First-principles data

Within derived from AMSET without the carriers' screening of phonons (r2SCAN's bands fitted to HSE06's, with spin-orbit coupling), and from the phonons' Boltzmann equation (r2SCAN+rVV10), CuTeSeI (P2_1/c) (temperature: 300) is found to have a figure of merit zT at 600 K and optimal hole doping, with κ_l scaled from its 300 K value of 0.78.